Formula; Space group; System; Functional; Remark; ΔE_f [eV per atom]
NbZn2Ga; P4/mmm; -; MS2; doubtful: it includes the strain energy of another functional's geometry; -0.33
Na3CmO4; Fmmm, No. 69; -; DFT (r2SCAN); -; -2.10
Rh2MnHf3; P4/mmm, No. 123; -; DFT (r2SCAN); -; -0.65
HgAuSc; P4/mmm, No. 123; -; PET-OMAD-S (machine-learned potential); -; -0.62
Sc2Mn2Ge2C; C2/m; -; DFT (r2SCAN); -; -0.58
Al2Ni4Sr3; C2/m, No. 12; -; DFT (r2SCAN); -; -0.23
Sn2CoSr; Cmcm, No. 63; -; DFT (r2SCAN); -; -0.30
IrCoMg2Ge2; Ibam, No. 72; -; DFT (r2SCAN); -; -0.34
Al5RhZr; P4/mmm, No. 123; -; DFT (r2SCAN); -; -0.69
C10H10Cl4N4Zn; C2/c, No. 15; -; r²SCAN+rVV10; -; -0.26
CdGa4P4Se; R3m; -; MACE-MPA-0 (machine-learned potential); -; -0.42
Al2Ba3F12; Pnnm, No. 58; -; DFT (r2SCAN); -; -4.11
InAgAu2; I4/mmm, No. 139; -; DFT (r2SCAN); -; -0.15
BiH4Cl; P21/m, No. 11; -; r²SCAN+rVV10; -; -0.22
elemental sodium; P63/mmc, No. 194; -; DFT (r2SCAN); -; 0.00
C4H7CdN3O6S; P-1, No. 2; -; r²SCAN+rVV10; -; -0.73
Ga2CrMo3C2; P3m1, No. 156; -; DFT (r2SCAN); -; -0.13
A15 Ti3Ir; Pm-3n; -; r²SCAN+rVV10, corrected for spin-orbit coupling; -; -0.61
BiCs5O; Immm, No. 71; -; HSE06+D3; -; -0.74
TaWCo6; I4mm; -; DFT (LDA); doubtful: it includes the strain energy of another functional's geometry; -0.22
WSrO2N; P1, No. 1; -; DFT (r2SCAN); -; -2.20
ordered Pb2CdS1.5Se1.5; C2/m, No. 12; -; hybrid DFT (HSE06); -; -0.58
Cu3RuMg4; P4/mmm, No. 123; -; BEEF-vdW; -; -0.05
Mn4MgGe3; Amm2, No. 38; -; DFT (r2SCAN); -; -0.18
Al3B5N5As3; P3m1, No. 156; -; mBEEF; -; -0.38
Nb2AlTe4; P21/c, No. 14; -; r²SCAN+rVV10; -; -0.58
Pd3HfSc2; Cmmm, No. 65; -; DFT (r2SCAN); -; -0.81
Ba2Sc2B4O11; C2/c, No. 15; -; DFT (r2SCAN); -; -3.13
EuRb3Sb2O6; P-3m1, No. 164; -; DFT (r2SCAN); -; -2.01
ordered Si0.5Ge0.5SSe; C2/m, No. 12; SL with (m, n) = (1, 1); r²SCAN+D3(BJ); -; -0.49
Sn8Be8Ag16OTe32; Cm, No. 8; nonmagnetic calculation; r²SCAN+rVV10; -; -0.19
Co2ScB2; Fddd, No. 70; -; r²SCAN+rVV10; doubtful: it includes the strain energy of another functional's geometry; -0.45